Calculated properties

r²SCAN gives TaCrN2 (Imm2) a volume of the conventional unit cell (Z = 2) of 76.37 Å³.

PET-MAD-S 1.6 (machine-learned potential) gives ordered Mg0.5Zn0.5Te (P-4m2) a volume of the conventional unit cell of 124.0 Å³, a number of atoms in the cell of 4 and a volume per atom of 30.99 Å³.

r²SCAN predicts that C-type RhP3O9 (Cc) has a volume of the conventional unit cell of 1863 Å³, a number of formula units Z of 12 and a volume per atom of 11.94 Å³.

PBE gives KCuMn3S4 (Ima2) a volume of the conventional unit cell (Z = 4) of 834.8 Å³.

r²SCAN gives Ni2PdBe2 (I4/mmm) a volume of the conventional unit cell (Z = 2) of 100.2 Å³ and a volume per atom of 10.02 Å³.

SCAN+rVV10 gives CaSn3Se4 (Pm-3m) a volume of the conventional unit cell (Z = 1) of 213.7 Å³ and a volume per atom of 26.71 Å³.

r²SCAN gives In2S2Te (I4/mmm) a volume of the conventional unit cell of 239.2 Å³, a number of atoms in the cell of 10 and a volume per atom of 23.92 Å³.

OFR2 predicts that Mo2Cr3Fe (R-3m) has a volume of the conventional unit cell (hexagonal axes) of 222.9 Å³ and a number of atoms in the cell of 18.

PBEsol gives CaTl2Si2 (P4mm) a volume of the conventional unit cell of 142.7 Å³, a number of atoms in the cell of 5 and a volume per atom of 28.53 Å³.

r²SCAN predicts that Sc5Te3 (P63/mcm) has a volume of the conventional unit cell (Z = 2) of 363.8 Å³ and a volume per atom of 22.74 Å³.

r²SCAN gives V4Co5 (I4/mmm) a volume of the conventional unit cell of 203.2 Å³, a number of formula units Z of 2 and a volume per atom of 11.29 Å³.

MACE-MPA-0 (machine-learned potential) predicts that Ga3BNP3 (Cm) has a volume of the conventional unit cell of 254.9 Å³, a number of formula units Z of 2 and a volume per atom of 15.93 Å³.

PBEsol predicts that Ta4IrRhNi16 (P-1) has a volume of the conventional unit cell (22 atoms) of 261.2 Å³.

r²SCAN gives SrAs2Se3S (P1) a volume of the conventional unit cell (Z = 1) of 202.7 Å³ and a volume per atom of 28.96 Å³.

r²SCAN gives MgRuO4Cl (C2/m) a volume of the conventional unit cell (28 atoms) of 485.0 Å³ and a volume per atom of 17.32 Å³.

r2SCAN+rVV10 predicts that OsSbP (Pmn21) has a volume of the conventional unit cell of 107.5 Å³, a number of atoms in the cell of 6 and a volume per atom of 17.92 Å³.

r²SCAN gives KNa2PS4 (I-42m) a volume of the conventional unit cell of 399.2 Å³, a number of atoms in the cell of 16 and a volume per atom of 24.95 Å³.

r²SCAN predicts that A15 Nb3Ir has a volume of the conventional unit cell (Z = 2) of 136.6 Å³.

PBEsol predicts that L12 Pd3Sn (Pm-3m) has a volume of the conventional unit cell (Z = 1) of 62.76 Å³.

r²SCAN gives CrReB (Ima2) a volume of the conventional unit cell of 125.8 Å³ and a number of formula units Z of 4.

r2SCAN+rVV10 predicts that Y2HgSe2S2 (P-3m1) has a volume of the conventional unit cell of 200.4 Å³ and a number of atoms in the cell of 7.

MS2 gives tetragonal CsAuI3 perovskite (I4/mmm) a volume of the conventional unit cell (Z = 4) of 827.8 Å³.

HSE06+D3 predicts that plumbous bromide (P-3m1) has a volume of the conventional unit cell (3 atoms) of 102.4 Å³.

r2SCAN+rVV10 gives YHgBr3 (P-3) a volume of the conventional unit cell of 683.6 Å³ and a number of atoms in the cell of 20.

r2SCAN+rVV10 predicts that KTe2 (I4/mmm) has a volume of the conventional unit cell (6 atoms) of 224.0 Å³.

rev-vdW-DF2 predicts that NbNi3 (Pmmn) has a volume of the conventional unit cell of 97.44 Å³ and a number of formula units Z of 2.

PBEsol gives CsMn2P2 (I4/mmm) a volume of the conventional unit cell (Z = 2) of 203.9 Å³ and a volume per atom of 20.39 Å³.

r²SCAN gives Gd2YH4 (P-3m1) a volume of the conventional unit cell of 109.6 Å³, a number of formula units Z of 1 and a volume per atom of 15.66 Å³.

MACE-MPA-0 (machine-learned potential) predicts that Cd2FeHgTe4 (Pmm2) has a volume of the conventional unit cell of 276.1 Å³, a number of atoms in the cell of 8 and a volume per atom of 34.52 Å³.

r²SCAN gives MgTaNi2 (P4/mmm) a volume of the conventional unit cell (Z = 1) of 59.20 Å³.

PBEsol gives ZrN (Immm) a volume of the conventional unit cell of 47.23 Å³, a number of atoms in the cell of 4 and a volume per atom of 11.81 Å³.

r²SCAN predicts that Pb2HfZrO6 (Imm2) has a volume of the conventional unit cell (20 atoms) of 288.9 Å³ and a volume per atom of 14.44 Å³.